Simulation summary

[r2SCAN] CuAlTeSe (space group Cc): bulk-to-shear modulus ratio = 2.15, longitudinal acoustic velocity = 4.49 km/s, v_t = 2.41 km/s, average speed of sound = 2.69 km/s, T_Debye = 276 K, κ_L,min = 0.62 W/mK
[r²SCAN+U] monoclinic MnIn(BF₄)F₂ (space group C2, no. 5): C46 = 3.0 GPa
[r2SCAN] trigonal PdIrF₆ (space group P3̄1c, no. 163): modulus of rigidity (G) = 22.6 GPa, Young's modulus (Y) = 59.0 GPa, Poisson's ratio = 0.31, D_calc = 6.63 g/cm³, bulk modulus −V(∂P/∂V) = 50.9 GPa, universal anisotropy index (5G_V/G_R + K_V/K_R − 6) = 0.95
[M06-SX] Sr4MgZnAs4 (space group Cm): computed E_g = 1.51 eV
[r²SCAN+U] cubic Fe₄O₄(AsO₄)₃ (space group P4̄3m, no. 215): V/N = 20.5 A^3/atom
[r²SCAN+rVV10] monoclinic ThTe₂I₂ (space group C2/m, no. 12): EFG V_zz (Th) = -2.83 ×10²¹ V/m², quadrupole asymmetry parameter for thorium = 0.47, magnitude of the Th quadrupole coupling constant = 213 MHz, highest ν_NQR(Th) = 61.3 MHz, EFG V_zz (I) = -15.8 ×10²¹ V/m², quadrupole asymmetry parameter for iodine = 0.86
[MS2] KTlCl2 (space group R-3m): computed minimum direct energy gap = 3.979 eV
[r2SCAN] Si(PO4)(OH) (space group C2/c): Fröhlich α (electrons) = 2.67, e⁻ polaron binding energy = 209 meV, polaron mass for electrons = 0.83 m₀, Fröhlich electron-phonon coupling parameter for holes = 5.49, stabilisation energy of the hole polaron = 457 meV, mean LO phonon frequency ω_LO = 75 meV
[r2SCAN] monoclinic Ag₂NiMn₂S₆ (space group C2/m, no. 12): splitting between the top valence band and the next same-spin band = 0.03 eV
[r²SCAN with HSE06 band edges] orthorhombic MgAl₂S₄ (space group Pnma, no. 62), Mg-on-Al antisite defect, 4a (0, 0, 0) (remark: further charges may be stable): PL FWHM (300 K, electron capture, initial charge 0) = 0.46 eV
[r²SCAN+U] monoclinic Pb₂Cu(AsO₄)₂ (space group C2/m, no. 12): total magnetic moment per atom = 0.00 μB/atom
[r2SCAN] tetragonal Hf₂FeCo₂IrAl₂ (space group P4̄m2, no. 115): formation energy from the elements = -0.61 eV/atom
[HSE06] SrW₀.₂₅Cr₀.₇₅O₄ (space group I4₁/a, no. 88), configurationally random alloy: computed SOC-corrected band gap = 3.97 eV, computed smallest direct band-gap energy E_g,dir = 4.04 eV, computed band gap bowing parameter = 2.37 eV
[HSE06 + spin-orbit coupling] hexagonal CdSe (space group P6₃mc, no. 186): undoped thermopower at 900 K with ∇T along a = -612 μV/K, intrinsic c-axis thermopower at 900 K = -636 μV/K
[r²SCAN+rVV10 with HSE06 band edges] F4̄3m GaSb(110)/P2₁/m HfS₃(001) heterojunction: valence band discontinuity ΔE_v (positive if higher in GaSb) = 1.11 eV, conduction band discontinuity ΔE_c (positive if higher in GaSb) = -0.21 eV
[r2SCAN] orthorhombic In₂O₃(110) slab (space group Ima2, no. 46): surface ionization energy = 6.69 eV; vs experiment: In2O3 (Ia-3): surface ionisation energy 8.15 eV